Formula & Space group & System & Theory & Site-averaged isomer shift δ$_{IS}$ (rel. to SmPd$_{3}$ source) [mm/s] \\
\hline
GdTa$_{3}$O$_{9}$ & P$\bar{1}$ & Mössbauer signal from 155Gd nuclei & DFT-r2SCAN & 0.62 \\